Crystal & Symmetry & Theory & Result \\
\hline
TmMn2C2 & Fddd, orthorhombic & DFT-PBE & unit-cell volume 452.8 Å³; number of atoms in the cell 40; volume per atom 11.32 Å³ \\
NiIr3 & P4/mmm & DFT-PBEsol & unit-cell volume 52.71 Å³; number of atoms in the cell 4 \\
trititanium aluminide & Pm-3n, cubic & DFT (LDA) & unit-cell volume (8 atoms) 125.3 Å³ \\
K2HgSnSe4 & I-42m, tetragonal & DFT (r2SCAN) & unit-cell volume 465.0 Å³; number of atoms in the cell 16 \\
InAl2GaAs3Sb & Cm, monoclinic & DFT-PBEsol & unit-cell volume 408.8 Å³; number of formula units Z 2 \\
melilite-type Ba2FeSi2O7 & - & PBE+U & unit-cell volume (Z = 2) 382.3 Å³; volume per atom 15.93 Å³ \\
AuAlSe2 & Pccm, orthorhombic & PET-OMat-S+D3(BJ) (machine-learned potential) & unit-cell volume (Z = 2) 198.1 Å³; volume per atom 24.77 Å³ \\
NaPaCl6 & R-3, rhombohedral & r2SCAN+rVV10 & unit-cell volume (hexagonal axes) 672.2 Å³; number of atoms in the cell 24 \\